{"compound": "monoclinic Al₄AsSbBi₂", "space_group": "P2/m", "method": "PET-MAD-S 1.6 (machine-learned potential)", "cell volume V (8 atoms) [Å³]": 187.1}
{"compound": "Ni2P2O7", "space_group": "C2/c", "method": "r2SCAN+U", "conventional cell volume (132 atoms) [Å³]": 1439}
{"compound": "trigonal InGaPBi", "space_group": "P3m1", "method": "AM05", "volume of the conventional unit cell (4 atoms) [Å³]": 115.5, "volume per atom [Å³]": 28.89}
{"compound": "Co5Al6", "space_group": "Immm", "method": "PET-OMat-S (machine-learned potential)", "volume of the unit cell [Å³]": 273.9, "number of atoms in the cell": 22}